Simulation summary

## monoclinic Ag2Au3Zn7 in P2/m, monoclinic
r²SCAN results
energy above hull (E_hull): 90 meV/atom
atomization energy per atom: 2.27 eV atom⁻¹
N(E_F): 0.22 per eV per atom
bare electronic specific heat coefficient γ: 6.1 mJ/(mol K²)
ρ: 10.85 g/cc
formation energy per atom including spin-orbit coupling: -0.084 eV atom⁻¹

## Pa3Pd2Si4 in C2/m
r²SCAN results
energy above hull (E_hull): 0.0 meV/atom
atomization energy per atom: 5.82 eV atom⁻¹
N(E_F): 0.86 per eV per atom
bare electronic specific heat coefficient γ: 18.27 mJ/(mol K²)
ρ: 9.78 g/cc
formation energy per atom including spin-orbit coupling: -0.740 eV atom⁻¹

## Ag4Zn3Ga in P4/mmm
r²SCAN results
energy above hull (E_hull): 44 meV/atom
atomization energy per atom: 2.34 eV atom⁻¹
N(E_F): 0.22 per eV per atom
bare electronic specific heat coefficient γ: 4.08 mJ/(mol K²)
ρ: 9.13 g/cc

## monoclinic Hf3Ti4Bi2 in C2/m, monoclinic
r²SCAN results
energy above hull (E_hull): 88 meV/atom
atomization energy per atom: 4.79 eV atom⁻¹
N(E_F): 0.68 per eV per atom
bare electronic specific heat coefficient γ: 14.31 mJ/(mol K²)
ρ: 10.26 g/cc
formation energy per atom including spin-orbit coupling: -0.053 eV atom⁻¹

## rhombohedral Fe3Rh3Si2 in R3m, rhombohedral
r²SCAN results
energy above hull (E_hull): 52 meV/atom
atomization energy per atom: 5.45 eV atom⁻¹
N(E_F): 0.51 per eV per atom
bare electronic specific heat coefficient γ: 9.68 mJ/(mol K²)
ρ: 8.80 g/cc

## tetragonal Ca2MgAg3Ga4 in P-4m2, tetragonal
r²SCAN results
energy above hull (E_hull): 113 meV/atom
atomization energy per atom: 2.88 eV atom⁻¹
N(E_F): 0.46 per eV per atom
bare electronic specific heat coefficient γ: 10.9 mJ/(mol K²)
ρ: 5.64 g/cc

## monoclinic ZrTi2Ni4P4 in Pm, monoclinic
r²SCAN results
energy above hull (E_hull): 49 meV/atom
atomization energy per atom: 5.32 eV atom⁻¹
N(E_F): 0.21 per eV per atom
bare electronic specific heat coefficient γ: 5.4 mJ/(mol K²)
ρ: 6.04 g/cc

## orthorhombic V3Co5 in Cmmm, orthorhombic
r²SCAN results
energy above hull (E_hull): 68 meV/atom
atomization energy per atom: 4.75 eV atom⁻¹
N(E_F): 0.86 per eV per atom
bare electronic specific heat coefficient γ: 16.16 mJ/(mol K²)
ρ: 7.92 g/cc